Formula  Space group  Theory  Result
Ba2BiNbO6  R-3  r2SCAN+rVV10  unit-cell volume (hexagonal axes) 468.6 Å³; number of formula units Z 3
F8Li6Mn3O2  P-4m2  r2SCAN+U  cell volume V 190.8 Å³; number of atoms in the cell 19
RhAg3  Cmmm  GGA-PBEsol  volume of the conventional unit cell 125.7 Å³; number of atoms in the cell 8
rubidium tin trichloride  P21/m  r²SCAN  unit cell volume 332.9 Å³; number of atoms in the cell 10
KNa2P  Fm-3m  r²SCAN  unit cell volume 368.1 Å³; number of atoms in the cell 16
Hf2MnRh  Fm-3m  r²SCAN  cell volume V (16 atoms) 261.6 Å³; volume per atom 16.35 Å³
NaPZn  F-43m  r²SCAN  conventional cell volume 224.5 Å³; number of atoms in the cell 12; volume per atom 18.71 Å³
KMgNaTe2  I-4m2  MS2  conventional cell volume 338.4 Å³; number of formula units Z 2
InS2Sc4Se  P2/m  GGA-PBEsol  cell volume 154.2 Å³; number of formula units Z 1; volume per atom 19.27 Å³
GaNaSSe  Cc  r2SCAN+rVV10  cell volume 377.8 Å³; number of formula units Z 4; volume per atom 23.61 Å³
cadmium selenide  P63/mmc  PET-MAD-S 1.6 (machine-learned potential)  unit-cell volume 109.7 Å³; number of formula units Z 2
Nb3P2  Pnma  r2SCAN+rVV10  conventional cell volume (20 atoms) 316.4 Å³